* Ag2FeSnS4 (I-42m): r2SCAN average Bader volume of Ag 22.1 Å^3, average Bader volume of Fe 13.4 Å^3, average Bader volume of Sn 19.2 Å^3, average Bader volume of S 26.6 Å^3